Simulation summary

According to PET-MAD-S 1.6 (machine-learned potential), CaTcF6 (P312) has a bulk modulus of 34 GPa.

According to r2SCAN, Ag₂In₂Se₃Te (C2, no. 5) has a bulk modulus of 48 GPa.

At the r2SCAN level, CsNdW2O8 (C2/c) shows a bulk modulus of 95 GPa.

According to r2SCAN+rVV10, C₁₆H₁₂FeN₈ (C2/c, no. 15) has a bulk modulus of 19 GPa.

At the r2SCAN level, CN₃Sn₄Zr₈ (P-3m1, no. 164) shows a bulk modulus of 146 GPa.

At the Stillinger-Weber (force field) level, S₅Te₂Zn₇ (R3m, no. 160) shows a bulk modulus of 106 GPa.

At the r2SCAN level, CaH4P2O8 (P-1) shows a bulk modulus of 25 GPa.

According to r2SCAN, Ca₂PtSi₃ (Fmmm, no. 69) has a bulk modulus of 81 GPa.

According to r2SCAN, CCo₂Mo₄ (Fd-3m, no. 227) has a bulk modulus of 285 GPa.

At the r2SCAN level, ScHfGa2 (Amm2) shows a bulk modulus of 107 GPa.

At the SevenNet-l3i5 (machine-learned potential) level, Sc2Cr2CSi2 (C2/m) (remark: doubtful: it relaxed to a cell whose proportions differ from the given one's by over 8%) shows a bulk modulus of 164 GPa.

At the r2SCAN level, 312 MAX phase C₂SnTi₃ shows a bulk modulus of 170 GPa.

At the r2SCAN level, MgAu6Sn (P4/mmm) shows a bulk modulus of 117 GPa.

According to r2SCAN, YPt2Cu2 (I4/mmm) has a bulk modulus of 141 GPa.

According to r2SCAN, Zr3CuAu2Al3 (P-62m) has a bulk modulus of 140 GPa.

According to r2SCAN+rVV10, TlSb3S5 (P21/c) has a bulk modulus of 24 GPa.